Computed values

Ca$_2$Zn(BO$_3$)$_2$ (space group C2/m, #12) | r2SCAN meta-GGA | elastic constant (C44) 5.0 GPa | elastic constant (C55) 53.7 GPa | elastic constant (C66) 62.7 GPa | elastic constant (C15) 6.3 GPa | elastic constant (C25) -2.4 GPa | elastic constant (C35) 2.3 GPa
lithium tantalum niobium oxide (Li$_4$Ta$_3$NbO$_{12}$) (space group R3, #146), missing Ta atom (VTa), 3a site (0, 0, 0.39), most favorable growth conditions for the defect | r2SCAN with HSE06 band edges | formation energy with Fermi level at valence band top (charge -5) 18.24 eV
Pbca HfO2(011) on P21/c Mg3P2O8(011) | r2SCAN+rVV10 with HSE06 band edges | valence offset (film less substrate) 0.54 eV | conduction offset (film less substrate) -0.69 eV
In$_3$GaSn$_2$ intermetallic (space group Cmmm, #65) | r2SCAN meta-GGA | states at Fermi level with spin-orbit coupling 0.44 per eV per atom
strontium nickel phosphide (SrNi$_5$P$_3$) (space group Cmcm, #63) | r2SCAN meta-GGA | field gradient Vzz (Sr) 2.19 ×10²¹ V/m² | field gradient's asymmetry (Sr) 0.37 | quadrupole coupling size (Sr) 16.2 MHz | highest NQR line (Sr) 2.66 MHz
indium(I) selenide(110) surface (space group C2/m, #12), thickness t = 7.8 Å | GGA-PBEsol | surface energy 0.32 J/m2
SrCaMgZn intermetallic (space group F-43m, #216) | r2SCAN meta-GGA | reflectance (450 nm) 59 % | reflectance (550 nm) 62 % | reflectance (633 nm) 58 % | reflectance (650 nm) 57 %
rubidium lanthanum plutonium oxide (Rb$_3$LaPu$_2$O$_9$) (space group P3m1, #156) | HSE06 hybrid DFT | computed least direct gap 2.87 eV
TaAl$_{28}$ intermetallic (space group I-43m, #217) | r2SCAN meta-GGA | mean Bader charge (Ta) -0.02 e | mean Bader charge (Al) 0.00 e
MgZnNiF6 (space group P-31c), at 300 K | r2SCAN+U | median free path (heat carriers) 36 nm | median speed (heat carriers) 3.1 km/s | median lifetime (heat carriers) 9.1 ps
Na$_2$GeN$_2$ (space group I4/mmm, #139), biaxial ε$_∥$ = -0.75%, (100) plane | CHGNet 0.3.0 (machine-learned potential) | volume 15.5 Å³/atom
InAsS$_3$ (space group Cmc2$_1$, #36) | HSE06 hybrid DFT | computed least direct gap 2.09 eV | computed band gap with spin-orbit coupling 1.48 eV
SrCd$_4$ intermetallic (space group I4/mmm, #139) | TASK | density of states within about 0.2 eV of the Fermi level 0.458 states/eV per atom
Nd$_5$Ir$_3$ intermetallic (space group P4/ncc, #130) | r2SCAN meta-GGA | volume 25.9 Å³/atom
β-stannous fluoride | r2SCAN + spin-orbit coupling | valence spin splitting 0.00 meV | conduction spin splitting 0.00 meV
Sr$_5$Ge$_3$/SiGe(110) | r2SCAN with HSE06 band edges | electron barrier 0.645 eV | hole barrier 0.389 eV